DFT results

In₂AlF₉ [P321, no. 150]
functional: r2SCAN meta-GGA
largest linear electro-optic coefficient: 0.36 pm/V
maximum n³r: 1.01 pm/V
largest electro-optic n³r normalised to the permittivity along the field: 0.18 pm/V

SrCaGe₂N₄ [I4̄, no. 82]
functional: r2SCAN meta-GGA
largest linear electro-optic coefficient: 3.27 pm/V
maximum n³r: 40.9 pm/V
largest electro-optic n³r normalised to the permittivity along the field: 2.48 pm/V

Zr₂Pt₂AlBi [I4̄2d, no. 122]
functional: r2SCAN meta-GGA
largest linear electro-optic coefficient: 0.94 pm/V
maximum n³r: 68.1 pm/V
largest electro-optic n³r normalised to the permittivity along the field: 3.12 pm/V

AgBiSeS [P6₃mc, no. 186]
functional: r²SCAN and r²SCAN+rVV10
largest linear electro-optic coefficient: 3.89 pm/V
maximum n³r: 156 pm/V
largest electro-optic n³r normalised to the permittivity along the field: 3.21 pm/V